First-principles data

At the r2SCAN+rVV10 level, MgSc2I6 [C2/m] shows an electron effective mass m* (in-plane) of 1.2 m0, an electron density-of-states effective mass of 6.1 m0, a N_c at 300 K of 3.8e+20 cm^-3, an energy distance to the next-lowest conduction band with the same spin orientation of 0.18 eV, a m_h of 2.6 m0 and a hole eff. mass (in-plane) of 3.0 m0.
According to r2SCAN+rVV10, LiSeBr4 [P-1] has an electron effective mass m* (in-plane) of 0.37 m0, an electron density-of-states effective mass of 1.9 m0, a N_c at 300 K of 6.4e+19 cm^-3, an energy distance to the next-lowest conduction band with the same spin orientation of 1.74 eV, a m_h of 0.47 m0 and a hole eff. mass (in-plane) of 0.34 m0.
According to r2SCAN+rVV10, Ca2EuI6 [C2/m] has an electron effective mass m* (in-plane) of 0.56 m0, an electron density-of-states effective mass of 0.55 m0, a N_c at 300 K of 1e+19 cm^-3, an energy distance to the next-lowest conduction band with the same spin orientation of 0.42 eV, an energy separation to the opposite-spin conduction band minimum of 0.27 eV and a m_h of 25 m0.
At the r2SCAN+rVV10 level, C7H6ClN5Zn [P21/c] shows an electron effective mass m* (in-plane) of 15 m0, an electron density-of-states effective mass of 11 m0, a N_c at 300 K of 9.4e+20 cm^-3, an energy separation between the two lowest conduction bands of 0.00 eV, a m_h of 33 m0 and a hole eff. mass (in-plane) of 35 m0.
At the r2SCAN+rVV10 level, CuVP2S6 [P1] shows an electron effective mass m* (in-plane) of 7.3 m0, an electron density-of-states effective mass of 5.3 m0, a N_c at 300 K of 3e+20 cm^-3, an energy distance to the next-lowest conduction band with the same spin orientation of 0.87 eV, an energy separation to the opposite-spin conduction band minimum of 0.99 eV and a m_h of 2.7 m0.
According to r2SCAN+rVV10, SnF4 [P21/c] has an electron effective mass m* (in-plane) of 0.62 m0, an electron density-of-states effective mass of 0.63 m0, a N_c at 300 K of 1.2e+19 cm^-3, an energy separation between the two lowest conduction bands of 3.73 eV, a m_h of 8.7 m0 and a hole eff. mass (in-plane) of 9.1 m0.
According to r2SCAN+rVV10, LiPdCl4 [P21/c] has an electron effective mass m* (in-plane) of 8.8 m0, an electron density-of-states effective mass of 11 m0, a N_c at 300 K of 9.6e+20 cm^-3, an energy distance to the next-lowest conduction band with the same spin orientation of 0.00 eV, a m_h of 20 m0 and a hole eff. mass (in-plane) of 16 m0.
According to r2SCAN+U+rVV10, NaMnGe2Cl8 [P-1] has an electron effective mass m* (in-plane) of 16 m0, an electron density-of-states effective mass of 11 m0, a N_c at 300 K of 9.1e+20 cm^-3, an energy distance to the next-lowest conduction band with the same spin orientation of 2.54 eV, a m_h of 2.3 m0 and a hole eff. mass (in-plane) of 4.8 m0.
At the r2SCAN+rVV10 level, MoP2O8 [P21212] shows an electron effective mass m* (in-plane) of 4.3 m0, an electron density-of-states effective mass of 11 m0, a N_c at 300 K of 8.6e+20 cm^-3, an energy separation between the two lowest conduction bands of 0.00 eV, a hole eff. mass (in-plane) of 48 m0 and a hole DOS mass m_dh of 20 m0.
At the r2SCAN+rVV10 level, TaSe2 [C2/m] shows an electron effective mass m* (in-plane) of 0.35 m0, an electron density-of-states effective mass of 0.73 m0, a N_c at 300 K of 1.6e+19 cm^-3, an energy separation between the two lowest conduction bands of 1.61 eV, a m_h of 0.84 m0 and a hole eff. mass (in-plane) of 0.65 m0.
According to r2SCAN+rVV10, AgAuBr2Cl2 [C2/c] has an electron effective mass m* (in-plane) of 1.4 m0, an electron density-of-states effective mass of 1.4 m0, a N_c at 300 K of 4.2e+19 cm^-3, an energy separation between the two lowest conduction bands of 0.35 eV, a m_h of 2.9 m0 and a hole eff. mass (in-plane) of 2.4 m0.
According to r2SCAN+U+rVV10, TiBrCl [Pmn21] has an electron effective mass m* (in-plane) of 5.5 m0, an electron density-of-states effective mass of 6.9 m0, a N_c at 300 K of 4.6e+20 cm^-3, an energy distance to the next-lowest conduction band with the same spin orientation of 0.00 eV, a m_h of 14 m0 and a hole eff. mass (in-plane) of 9.4 m0.
According to r2SCAN+rVV10, Mn4In4Se5S5 [Cm] has an electron effective mass m* (in-plane) of 0.18 m0, an electron density-of-states effective mass of 0.18 m0, a N_c at 300 K of 2e+18 cm^-3, an energy distance to the next-lowest conduction band with the same spin orientation of 0.61 eV, an energy separation to the opposite-spin conduction band minimum of 0.00 eV and a m_h of 1.2 m0.
At the r2SCAN+rVV10 level, C4H8ClCuOS [P21/c] shows an electron effective mass m* (in-plane) of 3.6 m0, an electron density-of-states effective mass of 3.0 m0, a N_c at 300 K of 1.3e+20 cm^-3, an energy separation between the two lowest conduction bands of 0.00 eV, a m_h of 8.0 m0 and a hole eff. mass (in-plane) of 5.4 m0.
At the r2SCAN+rVV10 level, NbSeSBr2 [P-1] shows an electron effective mass m* (in-plane) of 1.5 m0, an electron density-of-states effective mass of 4.3 m0, a N_c at 300 K of 2.3e+20 cm^-3, an energy separation between the two lowest conduction bands of 0.33 eV, a m_h of 2.5 m0 and a hole eff. mass (in-plane) of 4.2 m0.
According to r2SCAN+rVV10, Y(HSeO3)(SeO3)·2H2O [P212121] has an electron effective mass m* (in-plane) of 5.2 m0, an electron density-of-states effective mass of 7.5 m0, a N_c at 300 K of 5.2e+20 cm^-3, an energy separation between the two lowest conduction bands of 0.00 eV, a m_h of 6.4 m0 and a hole eff. mass (in-plane) of 4.5 m0.